Computed values

| Crystal | Symmetry | Method | Result |
|---|---|---|---|
| Li3AsSSe3 | Cm | PET-OMat-S (machine-learned potential) | conventional cell volume (Z = 2) 375.8 Å³; volume per atom 23.49 Å³ |
| La3ZnAlS7 | P63, no. 173 | r2SCAN | conventional cell volume (24 atoms) 559.7 Å³ |
| CuP2 | P21/c, no. 14 | LDA | unit-cell volume (12 atoms) 182.6 Å³; volume per atom 15.22 Å³ |
| KNbO3 | R-3 | PET-MAD-S 1.6 (machine-learned potential) | unit cell volume (hexagonal axes, Z = 6) 456.2 Å³ |